We ran MACE-MPA-0 (machine-learned potential) on Cr<sub>2</sub>Pt<sub>2</sub>AgAu<sub>3</sub> in Fmmm and found that its conventional cell volume (32 atoms) is 533.0 Å³. We ran r2SCAN+rVV10 on SiSe in Cmc21 and found that its conventional cell volume is 195.2 Å³, its number of atoms in the cell is 8 and its volume per atom is 24.40 Å³. When SrIrZn in P-6m2 is calculated with AM05, the conventional cell volume is 67.14 Å³ and the number of atoms in the cell is 3. We ran PET-OMat-S (machine-learned potential) on TiNb<sub>5</sub>N<sub>6</sub> in P-62m and found that its conventional cell volume (Z = 1) is 128.7 Å³. When V3Ir5 in Amm2 is calculated with DFT-PBE, the conventional cell volume (16 atoms) is 223.7 Å³. When LaGaOS2 in Pbcm is calculated with DFT-r2SCAN, the conventional cell volume (20 atoms) is 371.4 Å³ and the volume per atom is 18.57 Å³. When ZrNiAgAl in P-3m1 is calculated with PET-OMat-S (machine-learned potential), the conventional cell volume (Z = 2) is 134.2 Å³. We ran DFT-HSE06 on Th<sub>2</sub>NAsO in P2/m and found that its conventional cell volume is 197.2 Å³ and its number of formula units Z is 2. We ran HSE06+D3 on Ga(NH<sub>2</sub>)F<sub>2</sub> in Amm2 and found that its conventional cell volume (Z = 2) is 116.9 Å³. We ran r2SCAN+rVV10 on AcScSb in I4/mmm and found that its conventional cell volume (Z = 4) is 368.8 Å³. When LuYBi<sub>2</sub> in R-3m is calculated with DFT-PBE, the conventional cell volume (hexagonal axes, 12 atoms) is 372.2 Å³. We ran r2SCAN+rVV10 on AgAuF<sub>6</sub> in Ia-3 and found that its conventional cell volume (Z = 8) is 825.0 Å³. When InGaB<sub>2</sub>N<sub>4</sub> in Pm is calculated with SevenNet-l3i5 (machine-learned potential), the conventional cell volume (8 atoms) is 74.81 Å³ and the volume per atom is 9.351 Å³. We ran DFT-r2SCAN on ScMn<sub>2</sub>B in Cmcm and found that its conventional cell volume (16 atoms) is 208.2 Å³. We ran DFT-r2SCAN on HfMnGe in Pnma and found that its conventional cell volume (12 atoms) is 197.8 Å³. We ran DFT-PBEsol on Tl<sub>2</sub>MnGeTe<sub>4</sub> in I-42m and found that its conventional cell volume (16 atoms) is 465.1 Å³ and its volume per atom is 29.07 Å³.